DFT results

TaSiC2 in P6_3mc by GGA-PBE -> volume of the conventional unit cell 99.03 Å³, number of formula units Z 2